Computed values

| crystal | symmetry | system | theory | remark | result |
|---|---|---|---|---|---|
| Os4Rh5 | I4/mmm, no. 139 | - | r2SCAN | - | density 16.97 g/cm3; mean nearest-neighbour (NN) spacing 2.636 Å; lattice constant a 8.094 Å; c lattice constant 3.811 Å; average distance from the Rh site to its 12 nearest neighbors 2.710 Å |
| La2Ag | I4/mmm, no. 139 | - | r2SCAN | - | La local moment 0.30 μ_B |
| Al2Ga3N3As2 | C2 | - | AM05 | - | calculated electronic band gap 1.2 eV |
| LaCuTeS | P21/c | Cu on La's site | r²SCAN with HSE06 band edges | further charges may be stable | (2−/−) level relative to the valence band maximum 0.06 eV; (2−/−) level's depth below the conduction band minimum 1.00 eV |
| Mg3TaN3 | Cmcm, no. 63 | -1% biaxial strain in the (100) plane | r2SCAN | - | lattice constant a 7.889 Å; b lattice parameter 10.49 Å; c lattice constant 4.381 Å; density 5.419 g/cm3; mean nearest-neighbour (NN) spacing 2.022 Å; shortest N–neighbor distance in the first coordination shell 1.918 Å |
| SnZn4SSe4 | R3m, no. 160 | - | GW (G0W0@PBE) | - | calculated electronic band gap 0.9 eV |
| TiO2(112) [I4_1/amd] covered by Ca2ZnN2(001) | - | - | r²SCAN+rVV10 | - | work of separation 0.93 J m-2; shortest film–substrate distance 2.42 Å; interfacial dipole -3.58 eV |
| VS2 contact to single-layer WSi2N4 | - | - | r²SCAN+rVV10 | - | unrelaxed separation energy per unit area 0.320 J m-2; interfacial spacing 3.28 Å; work function Φ of the contact 5.78 eV; vacuum level shift on adding the 2D layer -0.583 eV |
| Si0.5Ge0.5/Si(110) heterostructure with an interfacial Ge or Si atom replaced by As | - | 1.19×10¹⁴ per cm² | HSE06 | the alloy is an ordered stand-in | solute segregation energy ΔE_seg referenced to a bulk-like site in Si 0.01 eV; interface segregation energy with respect to a bulk-like site in Si0.5Ge0.5 0.00 eV; dopant energy difference (Si0.5Ge0.5 interior minus Si interior) 0.01 eV |
| Pd4AuIn3 | P4/mmm, no. 123 | - | r2SCAN | - | bare conduction-electron plasma energy Ep 6.72 eV; lowest principal unscreened plasma frequency 6.66 eV; energy of the lowest plasmon mode 11.15 eV; negative of the ratio of the real to the imaginary part of the permittivity at 633 nm 1.1; solar absorptance αs (opaque) 29 %; T_vis of a 10 nm film 52 % |
| Cm InGa3N4(010) [wurtzite (11-20)] on Fd-3m Si(100) | - | - | r²SCAN+rVV10 with HSE06 band edges | - | valence band offset (InGa3N4 relative to Si) -1.77 eV; conduction band offset (InGa3N4 relative to Si) -0.700 eV |
| GeMoO4 | P2/c, no. 13 | - | r2SCAN | - | density 5.90 g/cm3; ΔE vs. competing phases 153 meV atom⁻¹; cohesion energy 5.29 eV/atom |
| CdCo3S4 | P3m1, no. 156 | - | HSE06 | - | calculated electronic band gap 2.3 eV |
| Y10Bi3Te3 | P-62m, no. 189 | - | r²SCAN+rVV10 | - | average Y Bader charge 1.17 e; average Bi Bader charge -2.06 e; average Te Bader charge -1.83 e |
| melt-quenched amorphous (TiO2)0.79(PbO)0.21 | - | - | r²SCAN+rVV10 | a learned potential made the glass | phonon heat capacity Cv(500 K) in the harmonic approximation 0.562 J/(g K); phonon heat capacity Cv(600 K) in the harmonic approximation 0.581 J/(g K) |
| Rb2AuGaCl6 | P1, no. 1 | - | r²SCAN+rVV10 | - | Ga 4p orbital occupancy per atom 1.5; Cl 3p orbital occupancy per atom 5.5; DOS-weighted average of E − E_VBM over occupied Cl 3p states -2.48 eV |